Co1 Cu1 Mn4 S8 [F-43m] by r2SCAN meta-GGA -> modulus of elasticity in shear 34.0 GPa, tensile modulus 89.5 GPa, Poisson's ratio (μ) 0.31, theoretical density 4.10 g/cm³, bulk modulus (K) 80.4 GPa, universal elastic anisotropy index 0.79
Cl6 Mg1 Tl2 V1 [P21/c] by r²SCAN+U -> closest Mg–Cl contact distance 2.50 Å, closest V–Cl contact distance 2.51 Å, closest Tl–Cl contact distance 3.26 Å
Ca2 Ga1 Mn1 S5 [Cmc21] by r2SCAN meta-GGA -> bulk modulus divided by modulus of rigidity 1.92, speed of sound (longitudinal) 5.18 km/s, transverse speed of sound 2.87 km/s, average sound velocity 3.20 km/s, Debye temperature (ΘD) 346 K, amorphous limit of the lattice thermal conductivity 0.80 W/(m·K)
Ge1 Zr1 [Cmcm] by r2SCAN meta-GGA -> modulus of elasticity in shear 72 GPa, tensile modulus 182 GPa
Cu1 O7 Sr1 V2 [Pnma] by r²SCAN+U -> Cu quadrupolar coupling magnitude 103 MHz, highest Cu NQR frequency 51.3 MHz
Cu1 Ni1 Rh1 Zr1 [Pmmm] by r2SCAN meta-GGA -> single-crystal elastic constant C44 106 GPa, single-crystal elastic constant C55 102 GPa, single-crystal elastic constant C66 82.5 GPa
CaLaNi4In2 [Pmm2], neutral Ca vacancy, 32-atom cell, from the pure elements by MACE-MPA-0 (machine-learned potential) -> defect formation energy 2.25 eV
Al1 In3 N4 [Cm], at 600 kelvin by r2SCAN meta-GGA -> cubic anharmonic force as a percentage of the harmonic force at classical thermal displacements 23, 100 × τ_4ph⁻¹/τ_total⁻¹ for heat-carrying modes 11, tunnelling contribution as a percentage of thermal conductivity 1
ferroelectric orthorhombic HfO2, V_O-La_Hf pair by HSE06 hybrid DFT -> Eb (Fermi level in the middle of the gap, energy released on pairing) 1.31 eV, Eb (neutral defects, energy released on pairing) 4.22 eV
amorphous Nb78Si15Ti7 oxide by r²SCAN+rVV10 (remark: a learned potential made the glass; the cells have voids; this method failed its lab check; its conductivities tend to be low) -> κAF at 600 K 0.838 W/(m·K)
NbVW2 [Fm-3m] by MACE-MPA-0 (machine-learned potential) -> formation energy -0.02 eV/atom
foordite SnNb2O6, point defect H_i by r²SCAN with HSE06 band edges -> number of unpaired electrons in the +1 charge state 0.00, number of unpaired electrons in the 0 charge state 1, number of unpaired electrons in the -1 charge state 0.00
Ba2SrHf2O7 [I4/mmm] by r²SCAN shifted to the HSE06 gap -> lowest photon energy with direct absorption coefficient α_dir ≥ 1 μm⁻¹ 5.37 eV, calculated blueshift of the absorption onset from the bandgap 0.21 eV, lowest photon energy with direct absorption coefficient α_dir ≥ 10 μm⁻¹ 6.10 eV, α at 589 nm (direct transitions only) 0.00 per μm, theoretical maximum power conversion efficiency of a 0.5 μm thick solar cell from direct absorption 0.0 %
Nb1 Ru2 Zr1 [Fm-3m] by PBEsol+SOC -> calculated bandgap 0.00 eV
Ge1 O16 Si7 [P3121] by r2SCAN meta-GGA -> r2SCAN Eg w/o SOC 6.07 eV
Al1 Nb1 Ru2 [P4/mmm], ε_biax = -1.5% in the (100) plane by MACE-MPA-0 (machine-learned potential) -> E_strain 9.872 meV per atom, mean biaxial stress (tension positive) -7.065 GPa